First-principles data

Within DFT-PBEsol, Hf5RhSb2 (I4/mcm, No. 140) is found to have a unit cell volume (Z = 4) of 648.3 Å³.

Sb2STe2 (R-3m, No. 166) was studied in r²SCAN+D3(BJ), where its unit cell volume (hexagonal axes) equals 446.6 Å³, its number of formula units Z equals 3 and its volume per atom equals 29.77 Å³.

Within DFT (r2SCAN), copper germanium sulphide (Cu2GeS3) (Imm2, No. 44) is found to have a unit cell volume of 219.5 Å³, a number of formula units Z of 2 and a volume per atom of 18.29 Å³.

LiPaRh2 (Fm-3m, No. 225) was studied in DFT (r2SCAN), where its unit cell volume (16 atoms) equals 272.2 Å³.